Simulation summary

Within r2SCAN meta-GGA, HfCo6Si4 (P-6m2) is found to have a V<sub>zz</sub>(Hf) of -12.6 ×10²¹ V/m², a Hf-site field-gradient asymmetry parameter of 0.00, a size of the Hf NMR quadrupolar coupling C<sub>Q</sub> of 1023 MHz and a Hf NQR frequency ν<sub>NQR</sub> (highest line) of 219 MHz.
Ba<sub>2</sub>ZnSn (P2<sub>1</sub>/m) was studied in r2SCAN meta-GGA, where its V<sub>zz</sub>(Zn) equals 10.7 ×10²¹ V/m², its Zn-site field-gradient asymmetry parameter equals 0.17, its size of the Zn NMR quadrupolar coupling C<sub>Q</sub> equals 31.6 MHz, its Zn NQR frequency ν<sub>NQR</sub> (highest line) equals 9.42 MHz, its V<sub>zz</sub>(Sn) equals -5.84 ×10²¹ V/m² and its Sn-site field-gradient asymmetry parameter equals 0.76.
Within r2SCAN meta-GGA, MgHf<sub>2</sub>ZrRh<sub>4</sub> (R-3m) is found to have a V<sub>zz</sub>(Mg) of 0.16 ×10²¹ V/m², a Mg-site field-gradient asymmetry parameter of 0.00, a size of the Mg NMR quadrupolar coupling C<sub>Q</sub> of 0.761 MHz, a Mg NQR frequency ν<sub>NQR</sub> (highest line) of 0.228 MHz, a V<sub>zz</sub>(Hf) of 0.83 ×10²¹ V/m² and a Hf-site field-gradient asymmetry parameter of 0.00.
Sr<sub>2</sub>AuGa<sub>3</sub> (P-6m2) was studied in r2SCAN meta-GGA, where its V<sub>zz</sub>(Sr) equals -2.01 ×10²¹ V/m², its Sr-site field-gradient asymmetry parameter equals 0.00, its size of the Sr NMR quadrupolar coupling C<sub>Q</sub> equals 14.8 MHz and its Sr NQR frequency ν<sub>NQR</sub> (highest line) equals 2.47 MHz.
Sr3Mn2AlO9 (P-3m1) was studied in r2SCAN+U, where its V<sub>zz</sub>(Mn) equals -0.05 ×10²¹ V/m², its Mn-site field-gradient asymmetry parameter equals 0.00, its size of the Mn NMR quadrupolar coupling C<sub>Q</sub> equals 0.382 MHz, its Mn NQR frequency ν<sub>NQR</sub> (highest line) equals 0.115 MHz and its V<sub>zz</sub>(Al) equals 0.03 ×10²¹ V/m².
Ba<sub>5</sub>HfN<sub>4</sub>F<sub>2</sub> (Amm2) was studied in r2SCAN meta-GGA, where its V<sub>zz</sub>(Hf) equals 0.62 ×10²¹ V/m², its Hf-site field-gradient asymmetry parameter equals 0.59, its size of the Hf NMR quadrupolar coupling C<sub>Q</sub> equals 50.5 MHz, its Hf NQR frequency ν<sub>NQR</sub> (highest line) equals 10.4 MHz, its V<sub>zz</sub>(F) equals 0.24 ×10²¹ V/m² and its F-site field-gradient asymmetry parameter equals 0.87.
Within r2SCAN meta-GGA, Y3AsO6 (Cmc21) is found to have a V<sub>zz</sub>(As) of -24.3 ×10²¹ V/m², an As-site field-gradient asymmetry parameter of 0.07, a size of the As NMR quadrupolar coupling C<sub>Q</sub> of 182 MHz and an As NQR frequency ν<sub>NQR</sub> (highest line) of 91.3 MHz.
Within r2SCAN meta-GGA, Sr<sub>2</sub>Cu<sub>4</sub>ZnGe<sub>3</sub> (P-4m2) is found to have a V<sub>zz</sub>(Sr) of 1.91 ×10²¹ V/m², a Sr-site field-gradient asymmetry parameter of 0.11, a size of the Sr NMR quadrupolar coupling C<sub>Q</sub> of 14.1 MHz, a Sr NQR frequency ν<sub>NQR</sub> (highest line) of 2.34 MHz, a V<sub>zz</sub>(Zn) of 2.34 ×10²¹ V/m² and a Zn-site field-gradient asymmetry parameter of 0.00.
Within r2SCAN+rVV10, C<sub>3</sub>H<sub>6</sub>BiI<sub>2</sub>NS<sub>2</sub> (C2/c) is found to have a V<sub>zz</sub>(N) of -6.63 ×10²¹ V/m², a N-site field-gradient asymmetry parameter of 0.08, a size of the N NMR quadrupolar coupling C<sub>Q</sub> of 3.28 MHz, a N NQR frequency ν<sub>NQR</sub> (highest line) of 2.53 MHz, a V<sub>zz</sub>(Bi) of -22.3 ×10²¹ V/m² and a Bi-site field-gradient asymmetry parameter of 0.34.
C<sub>15</sub>H<sub>24</sub>CrN<sub>3</sub> (R3) was studied in r2SCAN+rVV10, where its V<sub>zz</sub>(N) equals -7.79 ×10²¹ V/m², its N-site field-gradient asymmetry parameter equals 0.07, its size of the N NMR quadrupolar coupling C<sub>Q</sub> equals 3.85 MHz, its N NQR frequency ν<sub>NQR</sub> (highest line) equals 2.95 MHz, its V<sub>zz</sub>(Cr) equals 0.58 ×10²¹ V/m² and its Cr-site field-gradient asymmetry parameter equals 0.00.
Within r2SCAN meta-GGA, CaThN<sub>2</sub> (I4<sub>1</sub>/amd) is found to have a V<sub>zz</sub>(Ca) of 4.20 ×10²¹ V/m², a Ca-site field-gradient asymmetry parameter of 0.00, a size of the Ca NMR quadrupolar coupling C<sub>Q</sub> of 4.14 MHz, a Ca NQR frequency ν<sub>NQR</sub> (highest line) of 0.888 MHz, a V<sub>zz</sub>(Th) of -13.3 ×10²¹ V/m² and a Th-site field-gradient asymmetry parameter of 0.00.
LaYNBr3 (C2/m) was studied in r2SCAN+rVV10, where its V<sub>zz</sub>(N) equals 1.55 ×10²¹ V/m², its N-site field-gradient asymmetry parameter equals 0.14, its size of the N NMR quadrupolar coupling C<sub>Q</sub> equals 0.764 MHz and its N NQR frequency ν<sub>NQR</sub> (highest line) equals 0.600 MHz.
Within r2SCAN meta-GGA, Rb(HF)(H2PO4) (Pna21) is found to have a V<sub>zz</sub>(Rb) of -3.01 ×10²¹ V/m², a Rb-site field-gradient asymmetry parameter of 0.84, a size of the Rb NMR quadrupolar coupling C<sub>Q</sub> of 9.71 MHz, a Rb NQR frequency ν<sub>NQR</sub> (highest line) of 5.39 MHz, a V<sub>zz</sub>(P) of -3.17 ×10²¹ V/m² and a P-site field-gradient asymmetry parameter of 0.37.
palladium silicide (P4/nmm) was studied in r2SCAN meta-GGA, where its V<sub>zz</sub>(Si) equals -2.81 ×10²¹ V/m² and its Si-site field-gradient asymmetry parameter equals 0.00.
Ag<sub>2</sub>Au<sub>4</sub>Zn<sub>5</sub> (P2/m) was studied in r2SCAN meta-GGA, where its V<sub>zz</sub>(Ag) equals -2.64 ×10²¹ V/m².
Within r2SCAN meta-GGA, ReGa<sub>4</sub> (Im-3m) is found to have a V<sub>zz</sub>(Re) of 0.00 ×10²¹ V/m², a V<sub>zz</sub>(Ga) of -19.5 ×10²¹ V/m², a Ga-site field-gradient asymmetry parameter of 0.00, a size of the Ga NMR quadrupolar coupling C<sub>Q</sub> of 80.7 MHz and a Ga NQR frequency ν<sub>NQR</sub> (highest line) of 40.4 MHz.